Within OFR2, V<sub>4</sub>AlC<sub>3</sub> MAX phase is found to have a unit cell volume (16 atoms) of 165.4 Å³.

AlPd<sub>2</sub>Cu [Fm-3m] was studied in r2SCAN, where its unit cell volume equals 217.3 Å³ and its number of formula units Z equals 4.

MgCaPt<sub>2</sub>Al<sub>2</sub> [P-3m1] was studied in mBEEF, where its unit cell volume (Z = 1) equals 113.9 Å³.

Within PBE, ScBN<sub>2</sub> [P3m1] is found to have a unit cell volume (4 atoms) of 41.12 Å³.

TiS<sub>2</sub> [P-3m1] was studied in optB88-vdW, where its unit cell volume equals 57.74 Å³, its number of atoms in the cell equals 3 and its volume per atom equals 19.25 Å³.

Within r2SCAN, TlSc<sub>4</sub>N<sub>3</sub> [P6<sub>3</sub>/mmc] is found to have a unit cell volume of 227.7 Å³ and a number of atoms in the cell of 16.

B31 NiSi was studied in HSE12, where its unit cell volume equals 93.64 Å³ and its number of atoms in the cell equals 8.

Bi2MgO4 [P42/mbc] was studied in r2SCAN+rVV10, where its unit cell volume equals 442.7 Å³, its number of atoms in the cell equals 28 and its volume per atom equals 15.81 Å³.